Calculated properties

CdLiAgO₂ (space group C2/m), at the lattice parameters of NaLiCdO₂; DFT-HSE06; calculated band gap 1.3 eV
In₃Au₂Sb₂ (space group Fmm2), at 6 GPa; DFT-r2SCAN; calculated band gap 0.0 eV